Compound; Symmetry; Method; Remark; Result
Nb2O5; C2/m; r2SCAN+rVV10; -; conventional cell volume (42 atoms) 651.8 Å³
brannerite-type MgV2O6; -; AM05; it relaxed far from the starting structure; "conventional cell volume (18 atoms) 242.5 Å³; volume per atom 13.47 Å³"
cubic ReNiAs; F-43m, #216; MACE-MPA-0 (machine-learned potential); -; "conventional cell volume (12 atoms) 181.8 Å³; volume per atom 15.15 Å³"
antifluorite K2Se; Fm-3m; PBE; -; "conventional cell volume 459.9 Å³; number of atoms in the cell 12"
monoclinic BiSc2O5; C2/c, #15; r2SCAN+rVV10; -; "conventional cell volume 856.3 Å³; number of formula units Z 8; volume per atom 13.38 Å³"
triclinic NaAg2BiBr3Cl3; P1, #1; PET-MAD-S 1.6 (machine-learned potential); -; "conventional cell volume 282.5 Å³; number of atoms in the cell 10"
Ni2RhAl4; I4/mmm; PET-OMat-S (machine-learned potential); -; conventional cell volume (14 atoms) 196.1 Å³
hexagonal Hf2Zr3NbN6; P-6m2, #187; PBEsol; -; "conventional cell volume 137.0 Å³; number of formula units Z 1"
K2SiH6; Fm-3m; LDA; -; "conventional cell volume 419.8 Å³; number of atoms in the cell 36"
rhombohedral ThSc2Co9; R-3m, #166; r2SCAN; -; "conventional cell volume (hexagonal axes) 501.8 Å³; number of atoms in the cell 36"
orthorhombic NbWO5; Pmc21, #26; PBEsol; -; "conventional cell volume 244.5 Å³; number of atoms in the cell 14"
orthorhombic Ti6Pd5Al; Immm, #71; r2SCAN; -; "conventional cell volume 372.7 Å³; number of atoms in the cell 24"
tetragonal CsBe4Sb3; P4/mmm, #123; r2SCAN; -; conventional cell volume (8 atoms) 188.5 Å³
tetragonal In2AlNSb2; I-4m2, #119; LDA; -; "conventional cell volume 300.5 Å³; number of formula units Z 2"
trigonal LiTlSnF6; P312, #149; r2SCAN+rVV10; -; "conventional cell volume 146.6 Å³; number of atoms in the cell 9"
rhombohedral In2S3; R-3, #148; LDA; -; "conventional cell volume (hexagonal axes) 665.1 Å³; number of formula units Z 6"
orthorhombic BaZn2O3; Pna21, #33; r2SCAN; -; conventional cell volume (Z = 4) 354.5 Å³
monoclinic NaCrH4; P21, #4; r2SCAN; -; conventional cell volume (12 atoms) 105.5 Å³
orthorhombic TaW2Ge6; C222, #21; PBEsol; -; "conventional cell volume 273.9 Å³; number of atoms in the cell 18"
orthorhombic TiCo6Pt5; Cmmm, #65; SevenNet-l3i5 (machine-learned potential); -; "conventional cell volume 321.3 Å³; number of formula units Z 2"
spinel Co3O4; -; r2SCAN+U; -; "conventional cell volume 528.6 Å³; number of atoms in the cell 56"
trigonal AuCuSnIn; P3m1, #156; PET-MAD-S 1.6 (machine-learned potential); -; "conventional cell volume (4 atoms) 81.89 Å³; volume per atom 20.47 Å³"
tetragonal RbCuO; I4/mmm, #139; r2SCAN+rVV10; -; "conventional cell volume 509.8 Å³; number of formula units Z 8"
rhombohedral K2NiTe2O6; R-3m, #166; PBE+U; -; "conventional cell volume (hexagonal axes) 563.0 Å³; number of atoms in the cell 33"